First-principles data

When RbCaCoCl$_5$ (space group C2/c, monoclinic) is calculated with DFT-HSE06, the sizes of the largest moments within atomic spheres (Co) is 2.62 μB.
When PbMnO(BO$_3$) (space group Pnma, orthorhombic) is calculated with DFT-HSE06, the sizes of the largest moments within atomic spheres (Mn) is 3.31 μB.
When AgPdCrO$_4$ (space group Imma, orthorhombic) is calculated with DFT-HSE06, the sizes of the largest moments within atomic spheres (Cr) is 2.45 μB.
We ran DFT-HSE06 on K2MnVBr6 (space group P21/c) and found that its sizes of the largest moments within atomic spheres (Mn) is 4.56 μB and its sizes of the largest moments within atomic spheres (V) is 2.63 μB.
We ran DFT-HSE06 on Sr$_4$TiMo$_3$O$_{12}$ (space group P2/m, monoclinic) and found that its sizes of the largest moments within atomic spheres (Mo) is 0.97 μB.
When TmNi2SbO6 (space group R3) is calculated with DFT-HSE06 (remark: 4f moments left out), the sizes of the largest moments within atomic spheres (Ni) is 1.70 μB.
We ran DFT-HSE06 on Rb$_4$MnBr$_6$ (space group R$\bar{3}$c, rhombohedral) and found that its sizes of the largest moments within atomic spheres (Mn) is 4.59 μB.
We ran DFT-HSE06 on Pb2ZnCoO6 (space group R3) and found that its sizes of the largest moments within atomic spheres (Co) is 2.60 μB.
When LiSrMnCl6 (space group C2) is calculated with DFT-HSE06, the sizes of the largest moments within atomic spheres (Mn) is 3.76 μB.
We ran DFT-HSE06 on MgFe2O4 (space group Fd-3m) and found that its sizes of the largest moments within atomic spheres (Fe) is 4.07 μB and its sizes of the largest moments within atomic spheres (O) is 0.29 μB. When it is measured, the ordered moment is 2.48 μB (spinel, for Fe, Fe3+ on octahedral B site, 14 mol% Mg on A sites, neutron diffraction).
We ran DFT-HSE06 on Ba$_8$Ni$_6$N$_7$ (space group C2/c, monoclinic) and found that its sizes of the largest moments within atomic spheres (Ni) is 0.82 μB and its sizes of the largest moments within atomic spheres (N) is 0.20 μB.
When LaCe$_2$AcN$_4$ (space group P2/m, monoclinic) is calculated with DFT-HSE06, the sizes of the largest moments within atomic spheres (Ce) is 0.87 μB.
When YAg6F12 (space group R-3) is calculated with DFT-HSE06, the sizes of the largest moments within atomic spheres (Ag) is 0.33 μB and the sizes of the largest moments within atomic spheres (F) is 0.13 μB.
When Fe2 Gd1 Mg1 O6 (space group No. 1) is calculated with DFT-HSE06, the sizes of the largest moments within atomic spheres (Gd) is 6.86 μB, the sizes of the largest moments within atomic spheres (Fe) is 3.93 μB and the sizes of the largest moments within atomic spheres (O) is 0.14 μB.
When CsNa$_2$TiCl$_6$ (space group P1, triclinic) is calculated with DFT-HSE06, the sizes of the largest moments within atomic spheres (Ti) is 0.84 μB.
When Sr4MnTaO8 (space group Cmmm) is calculated with DFT-HSE06, the sizes of the largest moments within atomic spheres (Mn) is 3.36 μB.
When V$_3$SCl$_7$ (space group Cm, monoclinic) is calculated with DFT-HSE06, the sizes of the largest moments within atomic spheres (V) is 1.72 μB.
When Cs2NbCl6 (space group Fm-3m) is calculated with DFT-HSE06, the sizes of the largest moments within atomic spheres (Nb) is 0.64 μB.
When Rb2PtAuO4 (space group Amm2) is calculated with DFT-HSE06, the sizes of the largest moments within atomic spheres (Pt) is 0.40 μB and the sizes of the largest moments within atomic spheres (O) is 0.22 μB.
When Fe$_2$PdCl$_8$ (space group C2/m, monoclinic) is calculated with DFT-HSE06, the sizes of the largest moments within atomic spheres (Fe) is 3.88 μB and the sizes of the largest moments within atomic spheres (Cl) is 0.19 μB.
We ran DFT-HSE06 on Mg1 Mn1 O4 Zn1 (space group No. 74) and found that its sizes of the largest moments within atomic spheres (Mn) is 2.65 μB.
When Bi$_2$FeF$_8$ (space group C2/m, monoclinic) is calculated with DFT-HSE06, the sizes of the largest moments within atomic spheres (Fe) is 3.52 μB.
When Cu3TiO4 (space group P21/c) is calculated with DFT-HSE06, the sizes of the largest moments within atomic spheres (Cu) is 0.74 μB.
We ran DFT-HSE06 on AgCuInCl$_6$ (space group C2, monoclinic) and found that its sizes of the largest moments within atomic spheres (Cu) is 0.69 μB.